## Cs2H2SeS (space group Pm, monoclinic)
AM05 results
energy of mixing from CsHS and CsHSe in the P21/m structure: 2.664 meV/atom